Computed values

formula	space group	theory	directionally averaged Drude plasma energy [eV]
intermetallic Rh₂CuSn₂	Pmma	r2SCAN+rVV10, from the Fermi surface	4.56
anti-NiAs-type BRh	-	r2SCAN, from the Fermi surface	4.84
cesium molybdenum selenide (CsMo₆Se₇)	R3̄	r2SCAN, from the Fermi surface	0.88
potassium hafnium telluride (KHf₃Te₆)	P3̄m1	r2SCAN, from the Fermi surface	2.37
indium sulfide (In₄S₅)	I4/m	r2SCAN+rVV10, from the Fermi surface	3.92